Computed values

Within r2SCAN+rVV10, CsPbTaO4 (P21/m) is found to have an E(VB) − E(VB−1) of 0.08 eV. TlPbI2Br (Cmcm) was studied in r2SCAN+rVV10, where its E(VB) − E(VB−1) equals 0.13 eV. Cu4HfTe4 (I-42m) was studied in r2SCAN+rVV10, where its E(VB) − E(VB−1) equals 0.00 eV. Within r2SCAN+rVV10, Tl2TiI2Cl4 (I4/mmm) is found to have an E(VB) − E(VB−1) of 0.14 eV. CsAl3P6O20 (Aea2) was studied in DFT-r2SCAN, where its E(VB) − E(VB−1) equals 0.00 eV. Within r2SCAN+rVV10, BiCdSe2Cl (C2/m) is found to have an E(VB) − E(VB−1) of 0.06 eV. Rb2HfF6 (P42/mnm) was studied in DFT-r2SCAN, where its E(VB) − E(VB−1) equals 0.00 eV. Within r2SCAN+rVV10, C14H15N5S (P-1) is found to have an E(VB) − E(VB−1) of 0.53 eV. Within DFT-r2SCAN, PbVOF5 (Pbcm) is found to have an E(VB) − E(VB−1) of 0.06 eV. Within r2SCAN+rVV10, Rb2CaCl3F (Immm) is found to have an E(VB) − E(VB−1) of 0.02 eV. Within DFT-r2SCAN, AgIrS2 (R-3m) is found to have an E(VB) − E(VB−1) of 0.29 eV. KCaHoBr6 (P-31c) was studied in r2SCAN+rVV10, where its E(VB) − E(VB−1) equals 0.00 eV. C16H13NO (P-1) was studied in r2SCAN+rVV10, where its E(VB) − E(VB−1) equals 0.30 eV. Within r2SCAN+rVV10, TlNdP2S7 (P21/c) is found to have an E(VB) − E(VB−1) of 0.07 eV. Within r2SCAN+rVV10, InGaP2S8 (P222) is found to have an E(VB) − E(VB−1) of 0.36 eV. CrW3O12 (P1) was studied in DFT-r2SCAN, where its E(VB) − E(VB−1) equals 0.02 eV.